Computed values

With RPBE, we obtain for C4HfTa3 (Pm-3m) a conventional cell volume of 93.53 Å³, a number of atoms in the cell of 8 and a volume per atom of 11.69 Å³.